First-principles data

PET-OMAD-S (machine-learned potential) gives pyrite-type PtP2 (space group Pa-3) a lowest optical phonon frequency at Γ (imaginary shown as negative) of 115.0 1/cm, an average linear CTE at 300 K of 5.433 ppm/K, a macroscopic Grüneisen parameter at 300 K of 1.246, a heat capacity Cp at 300 K of 63.27 J/(mol K) and an entropy at 298.15 K of 66.93 J/(mol K).
PET-MAD, harmonic (on a structure that the potential relaxed and DFT didn't) gives triclinic lithium mercury sulfide Li2Hg3S4 (space group P-1) a MLIP ratio of the top to the bottom of the first phonon gap (1 if gapless) of 1.25, a zero-point energy from a machine-learned potential of 35.1 meV per atom, a vibrational entropy at 298 K from a machine-learning potential of 335.7 J/(mol K) and a harmonic phonon heat capacity at 298 K calculated with a machine-learned potential of 204.3 J/(mol K).
r²SCAN, harmonic predicts that MgPdSn (space group F-43m) has an upper bound over lower bound of the lowest forbidden phonon frequency range (DFT-r2SCAN, 1 if there is none) of 1.4, an E_ZPE (r2SCAN) of 27.6 meV per atom and a r2SCAN vibrational entropy at 298 K of 109.2 J/(mol K).
PBEsol gives tetragonal intermetallic WMo3 (space group P4/mmm) a lowest optical phonon frequency at Γ (imaginary shown as negative) of 134.8 1/cm, an average linear CTE at 300 K of 4.890 ppm/K, an in-plane (⊥ c) coefficient of linear thermal expansion at 300 K of 5.129 ppm/K, a c-axis coefficient of thermal expansion (CTE) at 300 K of 4.412 ppm/K, a macroscopic Grüneisen parameter at 300 K of 1.684 and a heat capacity Cp at 300 K of 95.40 J/(mol K).
a learned potential, harmonic, on a structure that the potential relaxed and DFT didn't gives tetragonal Pt4SiH2 (space group I4/mmm) (element: H) a MLIP ratio of the top to the bottom of the first phonon gap (1 if gapless) of 1.39, a zero-point energy from a machine-learned potential of 50.8 meV per atom, a vibrational entropy at 298 K from a machine-learning potential of 191.1 J/(mol K), a H phonon band center (MLIP) of 524 1/cm and a √⟨u²⟩ per Cartesian direction for H at T = 298 K (machine-learned force field) of 0.216 Å.
PBEsol+DMFT at 600 K with a fixed double counting predicts that rhombohedral sodium titanium selenide NaTiSe2 (space group R-3m) (double counting: fixed, kelvin: 600) has a smaller of the magnetic-ion shares of the valence and conduction band edge states in DMFT, taken as 0 when no gap exists or a wide band sets it of 0.0 % and an electronic heat capacity coefficient by DMFT of 18.8 mJ/(mol K²).
PBEsol gives rhombohedral gallium indium arsenide GaInAs2 (space group R-3m) a lowest optical phonon frequency at Γ (imaginary shown as negative) of 77.06 1/cm, an average linear CTE at 300 K of 19.45 ppm/K, a macroscopic Grüneisen parameter at 300 K of 2.238, a heat capacity Cp at 300 K of 102.72 J/(mol K) and an entropy at 298.15 K of 174.28 J/(mol K).
PET-OMat, harmonic (on a structure that the potential relaxed and DFT didn't) gives orthorhombic tungsten iron phosphide WFeP (space group Pnma) a MLIP ratio of the top to the bottom of the first phonon gap (1 if gapless) of 1.1, a zero-point energy from a machine-learned potential of 45.8 meV per atom, a vibrational entropy at 298 K from a machine-learning potential of 76.8 J/(mol K) and a harmonic phonon heat capacity at 298 K calculated with a machine-learned potential of 65.4 J/(mol K).
PBEsol, harmonic, at constant volume gives tetragonal sodium thallium telluride NaTl3Te4 (space group I422) (element: Na) a harmonic lattice specific heat at 298 K computed with the PBEsol functional of 196.8 J/(mol K).
PET-OMAD-S (machine-learned potential) gives NbW (space group Pm-3m) an average linear CTE at 300 K of 6.362 ppm/K, a macroscopic Grüneisen parameter at 300 K of 1.742, a heat capacity Cp at 300 K of 47.70 J/(mol K) and an entropy at 298.15 K of 66.86 J/(mol K).
r²SCAN+rVV10, harmonic, at constant volume gives orthorhombic rubidium potassium palladium phosphide RbKPdP2 (space group Cmcm) (element: Rb) a harmonic vibrational heat capacity at 298 K calculated with r2SCAN of 116.5 J/(mol K).
self-consistent phonons (a learned potential corrected by PBEsol, on DFT's structure as the potential relaxed it when warm) predicts that cubic intermetallic LiAl7 (space group Fm-3m) (temperature: 300) has a SCPH phonon entropy at 300 K using a machine-learned potential corrected to PBEsol of 206.4 J/(mol K) and a lowest dynamically stable temperature from SCPH with a PBEsol-corrected potential of 0.0 K.
r²SCAN, harmonic predicts that orthorhombic intermetallic HfAuAl (space group Pnma) (element: Au) has an upper bound over lower bound of the lowest forbidden phonon frequency range (DFT-r2SCAN, 1 if there is none) of 1.56, an E_ZPE (r2SCAN) of 29.8 meV per atom, a r2SCAN vibrational entropy at 298 K of 111.3 J/(mol K), an average vibrational frequency of Au (r2SCAN) of 98 1/cm, a gold mean force constant ⟨F⟩ calculated with r2SCAN of 139 N/m and a single-axis r.m.s. atomic displacement √⟨u²⟩ of Au at T = 0 K (r2SCAN meta-GGA) of 0.0319 Å.
PET-OMAD-S (machine-learned potential) gives Ca2PI (space group R-3m) an average linear CTE at 300 K of 21.80 ppm/K, a macroscopic Grüneisen parameter at 300 K of 1.583, a heat capacity Cp at 300 K of 97.44 J/(mol K) and an entropy at 298.15 K of 148.24 J/(mol K).
PET-MAD, quasi-harmonic to first order, at constant pressure (on a structure that the potential relaxed and DFT didn't) predicts that tetragonal LaOsPO (space group P4/nmm) has a heat capacity at constant pressure at 300 K by a learned potential of 88.0 J/(mol K).
PET-OMAD, harmonic (on a structure that the potential relaxed and DFT didn't) gives trigonal sodium copper selenide NaCu3Se2 (space group P-3m1) (element: Cu) a MLIP ratio of the top to the bottom of the first phonon gap (1 if gapless) of 1.15, a zero-point energy from a machine-learned potential of 24.7 meV per atom, a vibrational entropy at 298 K from a machine-learning potential of 252.6 J/(mol K), a harmonic phonon heat capacity at 298 K calculated with a machine-learned potential of 142.8 J/(mol K), a Cu phonon band center (MLIP) of 142 1/cm and a √⟨u²⟩ per Cartesian direction for Cu at T = 298 K (machine-learned force field) of 0.158 Å.
Experimentally, LiF (Fm-3m) at ambient pressure has a linear thermal expansion coefficient of 37 10⁻⁶/K (273 to 373 K), a heat capacity of 40.2 J/(mol K) (300 K) and a standard entropy of 35.65 J/(mol K) (298.15 K). Experimentally, LiF (NaCl structure, Fm-3m) at ambient pressure has a Grüneisen parameter of 1.63 (from thermal data). PBE gives B1 LiF (10 GPa) an average linear CTE at 300 K of 19.81 ppm/K, a macroscopic Grüneisen parameter at 300 K of 1.490, a heat capacity Cp at 300 K of 39.40 J/(mol K) and an entropy at 298.15 K of 30.46 J/(mol K).
PBEsol gives In4As3Sb (space group I-42m) a lowest optical phonon frequency at Γ (imaginary shown as negative) of 44.26 1/cm, an average linear CTE at 300 K of 4.793 ppm/K, a macroscopic Grüneisen parameter at 300 K of 0.559, a heat capacity Cp at 300 K of 191.68 J/(mol K) and an entropy at 298.15 K of 326.08 J/(mol K).
Experimentally, Na3PO4 (tetragonal, P-421c) has a heat capacity of 153.47 J/(mol K) (298 K). a learned potential, harmonic, at constant volume, on a structure that the potential relaxed and DFT didn't predicts that orthorhombic Na3PO4 (space group Ccc2) has a harmonic phonon heat capacity at 298 K calculated with a machine-learned potential of 146.4 J/(mol K).
a learned potential, harmonic, on a structure that the potential relaxed and DFT didn't predicts that cubic gadolinium magnesium osmium hydride GdMgOsH6 (space group F-43m) (element: H) has a MLIP ratio of the top to the bottom of the first phonon gap (1 if gapless) of 1.07, a zero-point energy from a machine-learned potential of 138.4 meV per atom, a vibrational entropy at 298 K from a machine-learning potential of 138.6 J/(mol K), a H phonon band center (MLIP) of 1050 1/cm and a √⟨u²⟩ per Cartesian direction for H at T = 298 K (machine-learned force field) of 0.166 Å.
PBEsol predicts that full-Heusler TaRu2Ga has a lowest optical phonon frequency at Γ (imaginary shown as negative) of 164.2 1/cm, an average linear CTE at 300 K of 6.443 ppm/K, a macroscopic Grüneisen parameter at 300 K of 1.902, a heat capacity Cp at 300 K of 94.64 J/(mol K) and an entropy at 298.15 K of 121.36 J/(mol K).
PBEsol, quasi-harmonic to first order, at constant pressure, with the electrons' part, if any predicts that cubic tantalum nickel silicide Ta6Ni16Si7 (space group Fm-3m) has a heat capacity at constant pressure at 300 K by PBEsol of 667 J/(mol K).
r²SCAN+D3, harmonic gives rhombohedral MgSi(OH)6 (space group R3) an upper bound over lower bound of the lowest forbidden phonon frequency range (DFT-r2SCAN, 1 if there is none) of 1.04, an E_ZPE (r2SCAN) of 187.2 meV per atom, a r2SCAN vibrational entropy at 298 K of 137 J/(mol K) and a harmonic vibrational heat capacity at 298 K calculated with r2SCAN of 172 J/(mol K).
PBEsol, quasi-harmonic to first order, at constant pressure, with the electrons' part, if any predicts that rhombohedral samarium protactinium nitride SmPaN2 (space group R-3m) has a heat capacity at constant pressure at 300 K by PBEsol of 88.4 J/(mol K).
a learned potential, harmonic, at constant volume, on a structure that the potential relaxed and DFT didn't gives tetragonal intermetallic Zr2Cu (space group I4/mmm) a harmonic phonon heat capacity at 298 K calculated with a machine-learned potential of 71.7 J/(mol K).
r²SCAN, harmonic, at constant volume gives cubic protactinium cobalt antimonide Pa3Co3Sb4 (space group I-43d) (element: Sb) a harmonic vibrational heat capacity at 298 K calculated with r2SCAN of 239 J/(mol K).
r²SCAN, quasi-harmonic to first order, at constant pressure gives tetragonal AcB2C2 (space group P4/mbm) a r2SCAN-calculated heat capacity Cp at 300 K of 73.5 J/(mol K).
a learned potential, quasi-harmonic to first order, at constant pressure, on a structure that the potential relaxed and DFT didn't predicts that tetragonal Ba4Mo13O14N7 (space group P4/mmm) has a heat capacity at constant pressure at 300 K by a learned potential of 749 J/(mol K).
a learned potential, quasi-harmonic to first order, at constant pressure, on a structure that the potential relaxed and DFT didn't predicts that tetragonal sodium lithium telluride NaLiTe (space group P4/nmm) has a heat capacity at constant pressure at 300 K by a learned potential of 72.9 J/(mol K).
PET-OMAD-S (machine-learned potential) gives orthorhombic niobium titanium carbide Nb2TiC3 (space group Immm) a lowest optical phonon frequency at Γ (imaginary shown as negative) of 174.6 1/cm, an average linear CTE at 300 K of 7.246 ppm/K, a macroscopic Grüneisen parameter at 300 K of 1.995, a heat capacity Cp at 300 K of 111.06 J/(mol K) and an entropy at 298.15 K of 102.06 J/(mol K).
Measurements on MgAg (Pm-3m) find a linear thermal expansion coefficient of 21 10⁻⁶/K (293 K) and a heat capacity of 48.8 J/(mol K) (290 to 373 K, mean over 17-100 C). PBEsol predicts that B2 MgAg (space group Pm-3m) has an average linear CTE at 300 K of 20.71 ppm/K, a macroscopic Grüneisen parameter at 300 K of 2.018, a heat capacity Cp at 300 K of 49.44 J/(mol K) and an entropy at 298.15 K of 74.82 J/(mol K).
PET-OMAD-S (machine-learned potential) gives rhombohedral thallium bismuth sulfide TlBiS2 (space group R-3m) (4 GPa) a lowest optical phonon frequency at Γ (imaginary shown as negative) of 54.35 1/cm, an average linear CTE at 300 K of 14.64 ppm/K, a macroscopic Grüneisen parameter at 300 K of 1.676, a heat capacity Cp at 300 K of 97.72 J/(mol K) and an entropy at 298.15 K of 168.08 J/(mol K).